DFT (PBEsol) predicts that orthorhombic W₂Co₂BAs (Pmn2₁) has a cell volume of 139.5 Å³ and a number of formula units Z of 2.
EAM (force field) predicts that Ta8Co (I4/mmm) has a unit cell volume of 311.2 Å³, a number of atoms in the cell of 18 and a volume per atom of 17.29 Å³.
PET-OMat-S (machine-learned potential) predicts that orthorhombic Fe₃Co₂ (Fmmm) has a unit cell volume of 228.7 Å³ and a number of formula units Z of 4.
DFT (LDA) predicts that rhombohedral Al₃BAs₄ (R3m) has a cell volume (hexagonal axes) of 485.7 Å³ and a number of formula units Z of 3.
optB88-vdW gives hexagonal LuVN₂ (P6₃/mmc) a cell volume (Z = 2) of 86.50 Å³ and a volume per atom of 10.81 Å³.
DFT (r2SCAN) gives cubic ScNi (Pm3̄m) a volume of the conventional unit cell (Z = 1) of 31.14 Å³ and a volume per atom of 15.57 Å³.
DFT (r2SCAN) gives hexagonal MgLaRu (P6̄2m) a unit-cell volume (Z = 3) of 198.0 Å³.
DFT (PBE) gives In8PAs7 (Pm) a unit cell volume of 467.6 Å³, a number of atoms in the cell of 16 and a volume per atom of 29.23 Å³.
DFT (r2SCAN) predicts that trigonal NaRbZnS₂ (P3m1) has a conventional cell volume (Z = 1) of 130.8 Å³.
DFT (PBE) predicts that monoclinic Li₂B₄O₇ (C2) has a unit cell volume of 192.9 Å³ and a number of atoms in the cell of 26.
PET-OMAD-S (machine-learned potential) gives zinc-blende BAs a unit cell volume (Z = 4) of 109.1 Å³.
vdW-DF3-opt2 predicts that trigonal SrCd₂N₂ (P3̄m1) has a volume of the unit cell of 82.84 Å³, a number of formula units Z of 1 and a volume per atom of 16.57 Å³.
optB88-vdW gives tetragonal V₂Mn (I4/mmm) a conventional cell volume of 73.21 Å³ and a number of formula units Z of 2.
vdW-DF3-opt1 predicts that monoclinic K₂HfF₄BrCl (Cm) has a volume of the unit cell (Z = 2) of 367.3 Å³.
DFT (PBE) gives cubic KPb₃ (Pm3̄m) a cell volume V (Z = 1) of 131.1 Å³.
AM05 gives orthorhombic Ga₂SnGeS₆ (Fdd2) a unit cell volume of 3901 Å³ and a number of formula units Z of 16.
DFT (r2SCAN) gives monoclinic Au₆AlSi (C2) a unit cell volume of 579.5 Å³ and a number of formula units Z of 4.
r2SCAN+rVV10 gives tetragonal CsNi₄CuSnS₂ (P4/mmm) a cell volume of 149.8 Å³, a number of formula units Z of 1 and a volume per atom of 16.64 Å³.
r2SCAN+SOC predicts that Au3Al (P4/mmm) has a volume of the conventional unit cell (Z = 1) of 66.66 Å³ and a volume per atom of 16.67 Å³.
PET-OMat-S (machine-learned potential) gives tetragonal Er₂Ru₃AuSn₂ (P4̄m2) a volume of the unit cell (8 atoms) of 148.3 Å³.
DFT (PBEsol) predicts that orthorhombic Ga₃P₂As (Imm2) has a unit cell volume (Z = 2) of 250.7 Å³.
DFT (r2SCAN) gives cubic LiBaF₃ (Pm3̄m) a cell volume V (Z = 1) of 63.10 Å³.
DFT (r2SCAN) gives tetragonal CuFeCrS₄ (P4₁22) a unit cell volume of 459.5 Å³ and a number of atoms in the cell of 28.
rMS-RPBEl gives tetragonal MgTi₂Sn (P4/mmm) a unit cell volume of 75.75 Å³ and a number of formula units Z of 1.